Computed values

formula	symmetry	case	functional	remark	result
CaY₆ThC₁₀	Pm, No. 6	-	DFT-r2SCAN	-	shear modulus 51 GPa; Young modulus 131 GPa
Ca2PtRhO6	C2/m	(101) surface, ending in 2 O over O, from the bulk band edges	DFT-r2SCAN	-	surface IP 5.59 eV
GdAtCl₂	C2/m, No. 12	-	r²SCAN+rVV10 shifted to the HSE06 gap	-	direct-transition absorption onset at α = 1 × 10⁴ cm⁻¹ 4.12 eV; computed offset of the absorption onset above the band gap 0.28 eV; direct-transition absorption onset at α = 10 × 10⁴ cm⁻¹ 5.03 eV; coefficient of direct absorption for 589 nm light 0.00 per μm; photovoltaic efficiency limit of a 0.5 μm film from direct optical transitions 0.0 %
NaCdP	P4/nmm	-	DFT-PBEsol	without LO-TO splitting	ω_max(Γ) 276 1/cm
YPd₃Cu₈	P3m1, No. 156	-	DFT-r2SCAN	-	imaginary part of the interband dielectric function at 3 eV 13; imaginary part of the interband dielectric function at 5 eV 6.0
NiIn₆	P4/mmm, No. 123	-	DFT-r2SCAN	-	intraband plasma frequency 7.35 eV; Fermi velocity vF (rms) 10.1 ×10⁵ m/s; λ × ρ0 9.74 ×10⁻¹⁶ Ω m²; ωp,min 6.98 eV; largest intraband plasma frequency 7.53 eV; resistivity–mean free path product along the best axis 9.41 ×10⁻¹⁶ Ω m²
NdBi₂O₄Cl	P4/mmm, No. 123	calculated at 300 K	DFT-r2SCAN	-	median phonon group velocity (heat-carrying modes, κ_max direction) 1.9 km s⁻¹; median phonon lifetime (heat-carrying modes, κ_max direction) 11 ps
SrO₃	Aea2, No. 41	N_O defect, position 4a, x/a = 0, y/b = 0, z/c = 0.47	r²SCAN with HSE06 band edges	-	zero-phonon transition energy for hole capture by the q = -1 defect 3.06 eV; lattice relaxation energy for hole capture by the -1 charge state 1.34 eV; mean phonon energy Eph for capture of a hole by the -1 charge state 77 meV; S (Huang–Rhys, lower bound) for h⁺ capture at q = -1 17.5; classical hole capture barrier (q = -1) 0.55 eV; Eem (radiative h⁺ capture, initial charge -1) 1.71 eV
Ba₃Rh₇Zn₂	R-3m, No. 166	-	DFT-r2SCAN	-	dNN(Rh–Zn) 2.58 Å; closest Rh–Rh contact distance 2.73 Å; dNN(Ba–Rh) 3.17 Å; dNN(Ba–Zn) 3.23 Å
Cu₄IrO₄	Pmmm, No. 47	-	DFT-r2SCAN	-	maximum on-site magnetic moment 0.58 Bohr magnetons; magnetisation μ0M 0.00 T; spin polarization ratio at the Fermi energy (absolute value) 0.00 %; energetic preference for ferromagnetism over the lowest-lying alternative ordering -35 meV per magnetic atom
CuAuAg4	C2/m	-	DFT (LDA)	without LO-TO splitting	ω_max(Γ) 218 1/cm
SrIrPtGe₂	P4/nmm, No. 129	-	DFT-r2SCAN	-	intensity reflection coefficient at 450 nm 43 %; intensity reflection coefficient at 550 nm 58 %; intensity reflection coefficient at 633 nm 58 %; intensity reflection coefficient at 650 nm 59 %